DFT results

WC predicts that K2Na2SeTe (space group P4mm) has a unit cell volume of 188.8 Å³ and a number of atoms in the cell of 6.